orthorhombic Zr4MoCN4 (Imm2) | MACE-MPA-0 (machine-learned potential) | volume of the conventional unit cell (20 atoms): 239.9 Å³
rhombohedral TaMo4 (R-3m) | HSE06 | unit cell volume (hexagonal axes, 15 atoms): 237.8 Å³
tetragonal Tl4CdI6 (P4/mnc) | r2SCAN+D4 | cell volume (Z = 2): 862.2 Å³
orthorhombic NaHfI5 (Fddd) | r2SCAN | unit cell volume (112 atoms): 4772 Å³
tetragonal ScNi2F8 (I-42m) | PBE+U | unit cell volume: 247.7 Å³ | number of atoms in the cell: 22 | volume per atom: 11.26 Å³
Pd3NiSi8 (Pmmm) | MACE-MPA-0 (machine-learned potential) | volume of the unit cell (Z = 1): 188.3 Å³
tetragonal IrPt (P4/mmm) | r2SCAN+rVV10 | cell volume (2 atoms): 29.19 Å³ | volume per atom: 14.59 Å³
monoclinic C22H10F6 (P21/c) | r2SCAN+rVV10 | volume of the conventional unit cell: 763.8 Å³ | number of formula units Z: 2
trigonal In3SeCl7 (P3m1) | HSE06+D3 | cell volume (Z = 1): 284.5 Å³
orthorhombic MoSSe (Pnma) | PBEsol | unit cell volume (12 atoms): 202.8 Å³ | volume per atom: 16.90 Å³
orthorhombic TlCdI3 (thallium cadmium triiodide) (Pnma) | r2SCAN | conventional cell volume: 753.0 Å³ | number of atoms in the cell: 20
monoclinic Ga2Se2S3 (Cm) | r2SCAN | volume of the unit cell: 322.3 Å³ | number of atoms in the cell: 14 | volume per atom: 23.02 Å³
monoclinic Lu4B2O9 (P21/c) | PBE0 | conventional cell volume (60 atoms): 681.0 Å³
orthorhombic Ag3RuCl6 (Pna21) | r2SCAN+rVV10 | unit cell volume (40 atoms): 872.8 Å³
rhombohedral Li2SbAsO6 (R3) | PBEsol | unit cell volume (hexagonal axes): 314.6 Å³ | number of formula units Z: 3 | volume per atom: 10.49 Å³
trigonal WTi3Se5S3 (P3m1) | rVV10 | unit-cell volume: 255.0 Å³ | number of formula units Z: 1 | volume per atom: 21.25 Å³